{"formula": "Ag2ZnSiSe4", "sg": "I-4", "case": "Zn on Ag's site, site 2a at 0 0 0, in the growth that favours it most", "xc": "r²SCAN with HSE06 band edges", "defect formation energy at the valence band maximum (q = +1) [eV]": -0.49, "defect formation energy at the valence band maximum (q = 0) [eV]": 1.46, "defect formation energy at the valence band maximum (q = -1) [eV]": 4.10}
{"formula": "Ti2NbPd", "sg": "Fm-3m", "case": "(331) surface", "xc": "r2SCAN meta-GGA", "workfunction [eV]": 4.08}
{"formula": "LiBaAlF6", "sg": "P21/c", "case": "p-type transport", "xc": "HSE06 + spin-orbit coupling", "remark": "The holes are so heavy that they may hop rather than move in bands, which the calculation assumes", "600 K Seebeck coefficient when doped to 1e+18 carriers per cubic centimeter [μV K⁻¹]": 902, "600 K Seebeck coefficient when doped to 1e+19 carriers per cubic centimeter [μV K⁻¹]": 704, "600 K Seebeck coefficient when doped to 1e+20 carriers per cubic centimeter [μV K⁻¹]": 505, "600 K Seebeck coefficient when doped to 1e+21 carriers per cubic centimeter [μV K⁻¹]": 307}
{"formula": "Si2H2Cl4", "sg": "P21/c", "xc": "HISS+SOC", "theoretical E_gap [eV]": 6.41}
{"formula": "HfTiCSe", "sg": "P-6m2", "xc": "r2SCAN meta-GGA", "interband part of Im ε(ω) at a photon energy of 3 eV": 7.6, "interband part of Im ε(ω) at a photon energy of 5 eV": 13}
{"formula": "Y3Te2Se", "sg": "C2/m", "xc": "r²SCAN+rVV10", "Se 4p-band center vs. E_F (occupied states) [eV]": -5.42}
{"formula": "YZrBi", "sg": "P4/nmm", "xc": "r²SCAN+rVV10", "mean ε2 over 800–2500 nm (interband only, no Drude term)": 21}
{"formula": "Ni2PtCu2Ga2", "sg": "C2/m", "xc": "r2SCAN meta-GGA", "zz component of the Ni electric-field-gradient tensor in its principal axis system [×10²¹ V/m²]": -1.52, "Ni-site field-gradient asymmetry parameter": 0.84, "magnitude of C_Q(Ni) [MHz]": 5.95, "Ni NQR frequency ν_NQR (highest line) [MHz]": 3.31, "zz component of the Cu electric-field-gradient tensor in its principal axis system [×10²¹ V/m²]": 2.25, "Cu-site field-gradient asymmetry parameter": 0.32}
{"formula": "Fd-3m NdPt2(100) on P4/nmm ZrSiS(001)", "xc": "r²SCAN+rVV10", "shortest interatomic distance across the interface [angstrom]": 2.39}
{"formula": "B2 ZrRu", "sg": "Pm-3m", "xc": "B3LYP", "E_form [eV per atom]": -0.93, "experiment": "formation enthalpy -150 kJ/mol (calorimetry)"}
{"formula": "AgMg2AlS4", "sg": "Pmn21", "case": "(120) surface", "xc": "r2SCAN meta-GGA", "surface energy γ [J/m²]": 0.56}
{"formula": "K3TeO3F3", "sg": "R3", "xc": "r²SCAN+D4", "lowest zone-centre optic mode frequency (negative when imaginary) [1/cm]": 64.50, "one-third of the trace of the high-frequency dielectric tensor": 2.340, "polarization-averaged long-wavelength refractive index": 1.530, "optical anisotropy Δn (n_e − n_o)": -0.015}
{"formula": "Li4TiSnN4", "sg": "C2/m", "xc": "PBEsol+U", "one-third of the trace of the high-frequency dielectric tensor": 7.498, "polarization-averaged long-wavelength refractive index": 2.738}
{"formula": "YCoRh2B", "sg": "P4/mmm", "xc": "r2SCAN meta-GGA", "reflectivity for light of wavelength 450 nm [%]": 56, "reflectivity for light of wavelength 550 nm [%]": 59, "reflectivity for light of wavelength 633 nm [%]": 54, "reflectivity for light of wavelength 650 nm [%]": 54}
{"formula": "Ag2HgSnTe3S", "sg": "Cm", "xc": "r²SCAN+rVV10", "elastic stiffness constant C44 [GPa]": 17.1, "elastic stiffness constant C55 [GPa]": 19.7, "elastic stiffness constant C66 [GPa]": 7.4, "elastic stiffness constant C15 [GPa]": -2.4, "elastic stiffness constant C25 [GPa]": -1.2, "elastic stiffness constant C35 [GPa]": -2.2}
{"formula": "ZrWAlC", "sg": "P-3m1", "xc": "HSE06 hybrid DFT", "E_form [eV per atom]": -0.38}